{"compound": "Y2RuGa", "space_group": "P4/mmm, #123", "method": "r2SCAN meta-GGA", "states at the Fermi level [per eV per atom]": 0.47}
{"compound": "YNiAl2", "space_group": "Cmmm, #65", "method": "r2SCAN meta-GGA", "states at the Fermi level [per eV per atom]": 0.60}
{"compound": "Zn (zinc)", "space_group": "R-3m, #166", "method": "r2SCAN meta-GGA", "states at the Fermi level [per eV per atom]": 0.19}
{"compound": "Sr3Ga4Al7", "space_group": "C2/m", "method": "r2SCAN meta-GGA", "states at the Fermi level [per eV per atom]": 0.28}
{"compound": "FeRhPt3", "space_group": "Cmcm, #63", "method": "r2SCAN meta-GGA", "states at the Fermi level [per eV per atom]": 0.68}
{"compound": "TaMn2Fe5", "space_group": "I4/mmm", "method": "r2SCAN meta-GGA", "states at the Fermi level [per eV per atom]": 0.63}
{"compound": "NdIr3B2", "space_group": "P6/mmm, #191", "method": "r2SCAN meta-GGA", "states at the Fermi level [per eV per atom]": 0.36}
{"compound": "Rh5PdZn6", "space_group": "Cmmm, #65", "method": "r2SCAN meta-GGA", "states at the Fermi level [per eV per atom]": 0.43}
{"compound": "LiCrN2", "space_group": "Pna21, #33", "method": "r2SCAN meta-GGA", "states at the Fermi level [per eV per atom]": 0.28}
{"compound": "La4GeAs2S", "space_group": "P2/m, #10", "method": "r²SCAN+rVV10", "states at the Fermi level [per eV per atom]": 0.13}
{"compound": "CsCuPaTe4", "space_group": "P21/m, #11", "method": "r²SCAN+rVV10", "states at the Fermi level [per eV per atom]": 0.17}
{"compound": "Ca2ZnGe2", "space_group": "C2/m, #12", "method": "r2SCAN meta-GGA", "states at the Fermi level [per eV per atom]": 0.13}